Simulation summary

Crystal & Symmetry & Case & Method & Electronic heat capacity coefficient [mJ/(mol K²)] \\
\hline
Co1 Si1 Zr1 & Pnma & (001) slab, film 7.0 angstroms in thickness & PBEsol+DMFT & 11.232 \\
Fe1 Os1 P2 & P2_1/m & - & PBEsol+DMFT & 3.436 \\